DFT results

optB88-vdW gives Ag8Sn3 (C2/m) (remark: doubtful: it includes the strain energy of another functional's geometry) a formation enthalpy of 0.10 eV/atom.
PBEsol+DMFT at 600 K with a fixed double counting gives Fe2TiGa (Fm-3m) (double counting: fixed, bands: pbesol, kelvin: 600) a relative DMFT spectral weight of the magnetic ions at the poorer gap edge (taken as 0 for no gap or a gap set by a wide band) of 0.00 %.
HSE06 gives C16H14IN3O2 (P1) a calculated energy band gap of 3.95 eV.
r2SCAN gives Pd1 Tm1 Zn1 (Pnma) a Tm-5d N(EF) per eV per Tm atom of 0.63, a Pd-4d N(EF) per eV per Pd atom of 0.11 and a Zn-3d N(EF) per eV per Zn atom of 0.006.
r2SCAN gives La5 Mg2 Y1 (I4/mmm) an Im ε_inter at ħω = 0.5 eV of 91, an Im ε_inter at ħω = 0.75 eV of 60, an Im ε_inter at ħω = 1 eV of 37, an Im ε_inter at ħω = 1.25 eV of 32, an Im ε_inter at ħω = 1.5 eV of 33 and an Im ε_inter at ħω = 2 eV of 20.
r2SCAN predicts that Fe1 Pd4 (I4/m) has a Fe-3d N(EF) per eV per Fe atom of 1.34 and a Pd-4d N(EF) per eV per Pd atom of 0.54.
r2SCAN+U shifted to the HSE06 gap predicts that ZnCoCm2O6 (R-3) has a refractive index for 589 nm light polarised normal to the c axis of 2.86 and a nc(589 nm) of 2.79.
r2SCAN predicts that Ga3 In1 Pd1 Sr1 (Cmcm) (remark: doubtful: the cell and its end members may not have kept one structure) has a mixing enthalpy with respect to Cmcm SrPdIn4 and Cmcm SrPdGa4 of 10.98 meV per atom.
r2SCAN with HSE06 band edges gives interstitial Cu in CaCuN (P42/mmc) a (+/0) charge transition level above the VBM of 1.37 eV and a donor ionization energy (+/0) of 0.01 eV.
r2SCAN predicts that the scandium–strontium complex (ScHf–SrHf) in ordered Hf0.5Zr0.5O2 (Pc) (long-range-ordered alloy) (remark: the host may rearrange around Sc_Hf–Sr_Hf(+1)) has a (+/0) charge transition level above the VBM of 0.01 eV.
r2SCAN predicts that Bi1 Cu4 P10 (R3m) has a volume per atom of 18.4 A^3/atom.
MS-PBEl predicts that the (001) surface of Hf8Al (I4/mmm) (8.5 Å film) (remark: doubtful: it includes the strain energy of another functional's geometry) has a surface formation energy of 1.76 J m⁻².
HSE06 predicts that Cl2 Cs2 I4 Re1 (C2/m) has a calculated energy band gap of 2.26 eV.
r2SCAN+U gives cubic perovskite TlCoF3 (remark: without LO-TO splitting) an ω_max(Γ) of 381 1/cm.
r2SCAN gives LuZn3N3 (P63/mmc) a formation enthalpy of -0.63 eV/atom.
r2SCAN predicts that a randomly mixed alloy of Nb0.75Zr0.25B2 (P6/mmm) has an alloy mixing energy E_mix of 2.9 meV per atom, an interaction parameter Ω of 0.046 eV per shared site, a density of 6.67 g/cc and a volume in excess of the Vegard's law prediction of -0.2 %.
r2SCAN+rVV10 gives 1T-PdTe2(0001) on a cubic barium telluride (100) substrate a closest atomic contact across the interface of 3.55 Å and an interface dipole barrier of 0.985 eV.
r2SCAN gives Zn2Si2PSb2As (C2) a volume per atom of 23.7 A^3/atom.
r2SCAN gives B4 Ir4 Sm1 (P42/n) a mean interband ε″ (800–2500 nm) of 25.
r2SCAN + SOC gives electrons in Na5NpO6 (C2/m) (remark: The undoped crystal's own electrons and holes change the coefficient by 10 μV/K or more up to 10¹⁹ per cm³ at 600 K and up to 10²⁰ at 900 K, and the second set's often at heavier doping and lower temperature too. Those values, of which some even have their sign reversed, hang on the gap, and on giving electrons and holes the same relaxation time. r2SCAN usually makes a gap too narrow. HSE06 gives these bands a gap of 2.94 eV; The electrons are so heavy that they may hop rather than move in bands, which the calculation assumes) a Seebeck coefficient α for a doping density of 1e+19/cm³ at 600 K of -607 μV K⁻¹, a Seebeck coefficient α for a doping density of 1e+20/cm³ at 600 K of -421 μV K⁻¹ and a Seebeck coefficient α for a doping density of 1e+21/cm³ at 600 K of -216 μV K⁻¹.
r2SCAN+rVV10 gives Br6 I2 Se1 (C2/c) a convex hull distance ΔE_hull of 68 meV per atom, a cohesion energy of 1.66 eV/atom, a density of 4.19 g/cc and a formation energy E_f calculated with spin–orbit coupling (SOC) of -0.052 eV/atom.
r2SCAN + SOC gives free carriers (electrons) in I2 O6 Zn1 (P21) a Seebeck coefficient α for a doping density of 1e+18/cm³ at 300 K of -670 μV K⁻¹, a Seebeck coefficient α for a doping density of 1e+19/cm³ at 300 K of -471 μV K⁻¹, a Seebeck coefficient α for a doping density of 1e+20/cm³ at 300 K of -275 μV K⁻¹ and a Seebeck coefficient α for a doping density of 1e+21/cm³ at 300 K of -91 μV K⁻¹.
r2SCAN+U predicts that Co2 F8 Mg1 Na1 (Cmmm) has a Mg NQCC (absolute value) of 4.38 MHz, a highest Mg NQR frequency of 1.31 MHz, a principal EFG component Vzz at the Co site of 10.5 ×10²¹ V/m², an EFG asymmetry (Co) of 0.52, a Co NQCC (absolute value) of 106 MHz and a highest Co NQR frequency of 22.1 MHz.
revPBE0 gives Al1 Ga2 N1 P2 (I-4m2) (-1.5% [001] uniaxial strain) a calculated energy band gap of 2.38 eV.